Computed values

According to r2SCAN meta-GGA, orthorhombic Ni$_{5}$Pt$_{7}$ (space group #25) has an E$_{hull}$ of 30 meV/atom, a cohesive energy per atom of 5.35 eV/atom, a N(E$_{F}$) of 0.61 per eV per atom, a Sommerfeld constant without mass enhancement of 17.3 mJ/(mol K²), a mass per unit volume of 16.78 g/cc and a ΔE$_{f}$ with SOC of -0.087 eV/atom.
At the r2SCAN meta-GGA level, tetragonal BaNi$_{4}$In$_{6}$ (space group #121) shows an E$_{hull}$ of 83 meV/atom, a cohesive energy per atom of 3.44 eV/atom, a N(E$_{F}$) of 0.44 per eV per atom, a Sommerfeld constant without mass enhancement of 11.3 mJ/(mol K²) and a mass per unit volume of 7.91 g/cc.
According to r2SCAN meta-GGA, tetragonal Mg$_{2}$ZrAg$_{3}$ (space group #123) has an E$_{hull}$ of 39 meV/atom, a cohesive energy per atom of 3.10 eV/atom, a N(E$_{F}$) of 0.44 per eV per atom, a Sommerfeld constant without mass enhancement of 6.24 mJ/(mol K²) and a mass per unit volume of 6.86 g/cc.
At the r2SCAN meta-GGA level, tetragonal SrPdSn$_{3}$ (space group #107) shows an E$_{hull}$ of 0.0 meV/atom, a cohesive energy per atom of 3.73 eV/atom, a N(E$_{F}$) of 0.36 per eV per atom, a Sommerfeld constant without mass enhancement of 4.25 mJ/(mol K²), a mass per unit volume of 6.94 g/cc and a ΔE$_{f}$ with SOC of -0.589 eV/atom.
According to r2SCAN meta-GGA, orthorhombic LaPt$_{2}$Zn (space group #59) has an E$_{hull}$ of 50 meV/atom, a cohesive energy per atom of 5.16 eV/atom, a N(E$_{F}$) of 0.35 per eV per atom, a Sommerfeld constant without mass enhancement of 3.32 mJ/(mol K²), a mass per unit volume of 11.9 g/cc and a ΔE$_{f}$ with SOC of -0.933 eV/atom.
According to r2SCAN meta-GGA, SrPdGa2Ge (space group Cmcm) has an E$_{hull}$ of 0.0 meV/atom, a cohesive energy per atom of 3.76 eV/atom, a N(E$_{F}$) of 0.29 per eV per atom, a Sommerfeld constant without mass enhancement of 3.40 mJ/(mol K²) and a mass per unit volume of 6.69 g/cc.
At the r2SCAN meta-GGA level, rhombohedral SrAg$_{2}$Al (space group #166) shows an E$_{hull}$ of 35 meV/atom, a cohesive energy per atom of 3.04 eV/atom, a N(E$_{F}$) of 0.48 per eV per atom, a Sommerfeld constant without mass enhancement of 4.48 mJ/(mol K²) and a mass per unit volume of 5.55 g/cc.
According to r2SCAN meta-GGA, Y2Ir5Zn5 (space group Pmmm) has an E$_{hull}$ of 76 meV/atom, a cohesive energy per atom of 4.77 eV/atom, a N(E$_{F}$) of 0.54 per eV per atom, a Sommerfeld constant without mass enhancement of 15.1 mJ/(mol K²), a mass per unit volume of 12.2 g/cc and a ΔE$_{f}$ with SOC of -0.505 eV/atom.